First-principles data

Calculations on rock-salt lanthanum mononitride [Fm-3m, no. 225] with MS2 yield a conventional cell volume (8 atoms) of 146.6 Å³.
With PBEsol, we obtain for rock-salt SnP [Fm-3m] a conventional cell volume (8 atoms) of 167.6 Å³.
Calculations on Mg2CoZn2Hg [C2/m, no. 12] with r2SCAN+rVV10 yield a conventional cell volume of 192.9 Å³ and a number of formula units Z of 2.
Calculations on RbBiO3 [Cmcm, no. 63] with r2SCAN+rVV10 yield a conventional cell volume (20 atoms) of 319.0 Å³.
With HSE12, we obtain for Mo2Si3C5 [R3m, no. 160] a conventional cell volume (hexagonal axes, Z = 3) of 332.9 Å³.
Calculations on KLi2BN2 [I4/mmm, no. 139] with r2SCAN yield a conventional cell volume (12 atoms) of 141.5 Å³.
Calculations on MgY2Zn [P4/mmm, no. 123] with HSE06 yield a conventional cell volume of 102.0 Å³ and a number of formula units Z of 1.
Calculations on GeSiO4 [P-3m1, no. 164] with optB88-vdW yield a conventional cell volume (12 atoms) of 235.5 Å³.
With HSE06, we obtain for Cu6Pd2Sn3 [C2/m, no. 12] a conventional cell volume (22 atoms) of 332.8 Å³.
With LDA, we obtain for AuNi2InSb [P3m1] a conventional cell volume of 81.03 Å³ and a number of formula units Z of 1.
Calculations on Cs3BeCl5 [I4/mcm, no. 140] with r2SCAN+rVV10 yield a conventional cell volume of 1138 Å³ and a number of atoms in the cell of 36.
With r2SCAN, we obtain for GdCr2Si2 [I4/mmm, no. 139] a conventional cell volume of 172.1 Å³ and a number of formula units Z of 2.
With r2SCAN+rVV10, we obtain for Au2InGa2Sn [Fmm2, no. 42] a conventional cell volume (Z = 4) of 481.4 Å³ and a volume per atom of 20.06 Å³.
With PBE, we obtain for LiBPbO4 [I-4] a conventional cell volume of 170.3 Å³ and a number of atoms in the cell of 14.
With PBEsol, we obtain for Co3Ni2Si10 [C2/m] a conventional cell volume (30 atoms) of 378.3 Å³.
Calculations on HfCu4Al [F-43m, no. 216] with r2SCAN yield a conventional cell volume (Z = 4) of 325.9 Å³.
Calculations on BaCa4S5 [I4/mmm, no. 139] with r2SCAN yield a conventional cell volume (20 atoms) of 508.8 Å³ and a volume per atom of 25.44 Å³.
With SCAN, we obtain for Ti4WRu3 [I4/mmm, no. 139] a conventional cell volume (Z = 2) of 234.1 Å³ and a volume per atom of 14.63 Å³.
With r2SCAN, we obtain for V4Si2C [Pbam, no. 55] a conventional cell volume (Z = 2) of 170.9 Å³ and a volume per atom of 12.21 Å³.
With PBEsol, we obtain for SrOsRuO6 [P312] a conventional cell volume (Z = 1) of 123.2 Å³ and a volume per atom of 13.69 Å³.
With r2SCAN, we obtain for Sc2Ta2C3 [R-3m, no. 166] a conventional cell volume (hexagonal axes) of 284.3 Å³, a number of atoms in the cell of 21 and a volume per atom of 13.54 Å³.
With PET-OMat-S (machine-learned potential), we obtain for Na2TlAs [P21/m, no. 11] a conventional cell volume of 218.8 Å³ and a number of formula units Z of 2.
Calculations on indium gallium zinc oxide [R3m, no. 160] with SevenNet-0+D3(BJ) (machine-learned potential) yield a conventional cell volume (hexagonal axes) of 250.7 Å³, a number of formula units Z of 3 and a volume per atom of 11.94 Å³.
Calculations on LaYbH2O4 [Pm, no. 6] with TPSS yield a conventional cell volume of 94.90 Å³ and a number of formula units Z of 1.